DFT results

formula, symmetry, functional, remark, total magnetic moment per formula unit [μ_B]
CuZn3O3, "Pm, No. 6", r2SCAN meta-GGA, -, 0.00
MgTiB2H2, "R3m, No. 160", DFT (PBE), -, 0.00
SnMoO4, I41md, HSE06 hybrid DFT, not the ground state, 2.00
rock salt ytterbium arsenide, -, vdW-DF3-opt2, -, 0.00
MgNi3B2, P6422, r2SCAN meta-GGA, -, 0.00
ScCuSi, "Pnma, No. 62", r2SCAN meta-GGA, -, 0.00
BaYMn2O6, "P4/mmm, No. 123", HSE06 hybrid DFT, another spin order may be lower, 7.0
Y2BC2, "I4/mmm, No. 139", optB86b-vdW, -, 0.00